Computed values

Within GGA-PBEsol, Ga3Al2N4Sb (Cm, #8) (+3% (001) biaxial strain) is found to have a volume of 13.6 Å³ per atom.
Within r²SCAN, LaFeSn (P4/nmm, #129) is found to have a volume of 25.5 Å³ per atom.